Compound, Symmetry, Theory, Result, experiment
MnZr₂N₃, Immm, r2SCAN with spin–orbit coupling, magnetocrystalline anisotropy energy per unit volume 0.41 MJ/m³; MAE 0.17 meV per magnetic atom, -
ZnMnF6, R-3, r2SCAN with spin–orbit coupling, magnetocrystalline anisotropy energy per unit volume -0.030 MJ/m³; MAE -0.017 meV per magnetic atom; spin magnetisation 0.37 T, "saturation moment per atom 0.359 μB (LiSbF6 type, 4.2 K, magnetization vs 1/H)"
NiRuRhIr, R3m, r2SCAN with spin–orbit coupling, magnetocrystalline anisotropy energy per unit volume 1.77 MJ/m³; MAE 0.58 meV per magnetic atom, -
LaZrCo10, Pmmm, r2SCAN with spin–orbit coupling, magnetocrystalline anisotropy energy per unit volume 2.13 MJ/m³; MAE 0.22 meV per magnetic atom; magnetocrystalline anisotropy field μ₀H_A 5.1 T; magnetic hardness parameter √(K/(μ₀M_s²)) 1.56; theoretical maximum energy product 219 kJ/m³; spin magnetisation 1.05 T, -
Lu3Co11B4, P6/mmm, r2SCAN with spin–orbit coupling, magnetocrystalline anisotropy energy per unit volume -0.67 MJ/m³; MAE -0.11 meV per magnetic atom; spin magnetisation 0.61 T, -
VCrIr₂, P4/mmm, r2SCAN with spin–orbit coupling, magnetocrystalline anisotropy energy per unit volume 2.38 MJ/m³; MAE 0.81 meV per magnetic atom, -
Fe₂ScF₉, P3̄m1, r2SCAN with spin–orbit coupling, magnetocrystalline anisotropy energy per unit volume -0.040 MJ/m³; MAE -0.023 meV per magnetic atom, -
Sr₃CaRu₂O₉, P2₁/c, r2SCAN with spin–orbit coupling, magnetocrystalline anisotropy energy per unit volume 0.32 MJ/m³; MAE 0.19 meV per magnetic atom, -
BaMnGa₂Ge, P4/mmm, r2SCAN with spin–orbit coupling, magnetocrystalline anisotropy energy per unit volume -0.079 MJ/m³; MAE -0.054 meV per magnetic atom, -
BaVO₃, Cm, r2SCAN with spin–orbit coupling, magnetocrystalline anisotropy energy per unit volume 0.036 MJ/m³; MAE 0.023 meV per magnetic atom; spin magnetisation 0.17 T, -
Ti₄CrIn₃, P4/mmm, r2SCAN with spin–orbit coupling, magnetocrystalline anisotropy energy per unit volume -0.044 MJ/m³; MAE -0.013 meV per magnetic atom, -
NbFeNiGa, I-4m2, r2SCAN with spin–orbit coupling, magnetocrystalline anisotropy energy per unit volume -0.34 MJ/m³; MAE -0.11 meV per magnetic atom, -
CrPd₆Te₂, I4mm, r2SCAN with spin–orbit coupling, magnetocrystalline anisotropy energy per unit volume 1.15 MJ/m³; MAE 1.2 meV per magnetic atom, -
CH₆MnN₁₀, P2₁/c, r2SCAN with spin–orbit coupling, magnetocrystalline anisotropy energy per unit volume 0.025 MJ/m³; MAE 0.030 meV per magnetic atom, -
Mn5B6, Cmmm, r2SCAN with spin–orbit coupling, magnetocrystalline anisotropy energy per unit volume 0.69 MJ/m³; MAE 0.078 meV per magnetic atom; magnetocrystalline anisotropy field μ₀H_A 1.2 T; magnetic hardness parameter √(K/(μ₀M_s²)) 0.64; theoretical maximum energy product 423 kJ/m³; spin magnetisation 1.46 T, -
Rh₂CrSb, I4/mmm, r2SCAN with spin–orbit coupling, magnetocrystalline anisotropy energy per unit volume 3.15 MJ/m³; MAE 1.2 meV per magnetic atom, -
Ti₂VFe₃, P4/mmm, r2SCAN with spin–orbit coupling, magnetocrystalline anisotropy energy per unit volume -0.20 MJ/m³; MAE -0.025 meV per magnetic atom; spin magnetisation 0.26 T, -
TiCo₂Zn, P4/mmm, r2SCAN with spin–orbit coupling, magnetocrystalline anisotropy energy per unit volume -0.39 MJ/m³; MAE -0.061 meV per magnetic atom, -
Ba₃Rh₂O₉, R3̄c, r2SCAN with spin–orbit coupling, magnetocrystalline anisotropy energy per unit volume 1.76 MJ/m³, -
FePt4CuGa2, P4/mmm, r2SCAN with spin–orbit coupling, magnetocrystalline anisotropy energy per unit volume 3.52 MJ/m³; MAE 2.5 meV per magnetic atom; magnetocrystalline anisotropy field μ₀H_A 24 T; magnetic hardness parameter √(K/(μ₀M_s²)) 5.81; theoretical maximum energy product 26 kJ/m³; spin magnetisation 0.36 T, -
MnPd₄Pt, P2/m, r2SCAN with spin–orbit coupling, magnetocrystalline anisotropy energy per unit volume 1.01 MJ/m³; MAE 0.56 meV per magnetic atom, -
ZrCoPdIn, F4̄3m, r2SCAN with spin–orbit coupling, magnetocrystalline anisotropy energy per unit volume -0.069 MJ/m³; MAE -0.029 meV per magnetic atom, -
Sc3MgCo8, R3m, r2SCAN with spin–orbit coupling, magnetocrystalline anisotropy energy per unit volume 0.097 MJ/m³; MAE 0.012 meV per magnetic atom; magnetocrystalline anisotropy field μ₀H_A 0.34 T; magnetic hardness parameter √(K/(μ₀M_s²)) 0.49; theoretical maximum energy product 102 kJ/m³; spin magnetisation 0.72 T, -
Ti₅Pd₆Sn, Immm, r2SCAN with spin–orbit coupling, magnetocrystalline anisotropy energy per unit volume 0.18 MJ/m³; MAE 0.042 meV per magnetic atom; magnetocrystalline anisotropy field μ₀H_A 1.5 T; magnetic hardness parameter √(K/(μ₀M_s²)) 1.57; theoretical maximum energy product 18 kJ/m³; spin magnetisation 0.30 T, -
RuRh₄Pt₇, P3̄m1, r2SCAN with spin–orbit coupling, magnetocrystalline anisotropy energy per unit volume 0.90 MJ/m³; MAE 0.25 meV per magnetic atom, -
V₂CoIr₂CuAl₂, P4̄m2, r2SCAN with spin–orbit coupling, magnetocrystalline anisotropy energy per unit volume 0.53 MJ/m³; MAE 0.35 meV per magnetic atom; magnetocrystalline anisotropy field μ₀H_A 5.1 T; magnetic hardness parameter √(K/(μ₀M_s²)) 3.10; theoretical maximum energy product 14 kJ/m³; spin magnetisation 0.26 T, -
TiMnRh₄Zn₂, P4/mmm, r2SCAN with spin–orbit coupling, magnetocrystalline anisotropy energy per unit volume 0.70 MJ/m³; MAE 0.48 meV per magnetic atom, -
Na₂Mn₂Br₇, C2/m, r2SCAN with spin–orbit coupling, magnetocrystalline anisotropy energy per unit volume 0.34 MJ/m³; MAE 0.38 meV per magnetic atom; magnetocrystalline anisotropy field μ₀H_A 2.9 T; magnetic hardness parameter √(K/(μ₀M_s²)) 2.19; theoretical maximum energy product 18 kJ/m³; spin magnetisation 0.30 T, -
ScFeRhSi₂, I4̄m2, r2SCAN with spin–orbit coupling, magnetocrystalline anisotropy energy per unit volume 0.20 MJ/m³; MAE 0.092 meV per magnetic atom, -
Mn₄NiIrAl₂, P4̄m2, r2SCAN with spin–orbit coupling, magnetocrystalline anisotropy energy per unit volume -2.04 MJ/m³; MAE -0.34 meV per magnetic atom; spin magnetisation 0.16 T, -
AgAuV2S4, P-3m1, r2SCAN with spin–orbit coupling, magnetocrystalline anisotropy energy per unit volume 0.029 MJ/m³; MAE 0.013 meV per magnetic atom, -
SrMnF₆, R3̄, r2SCAN with spin–orbit coupling, magnetocrystalline anisotropy energy per unit volume -0.030 MJ/m³; MAE -0.022 meV per magnetic atom; spin magnetisation 0.30 T, -